[r²SCAN] RhIrCu in P63mc: N(E_F) including spin-orbit coupling = 0.85 per eV per atom, SOC-corrected cohesive energy = 5.13 eV/atom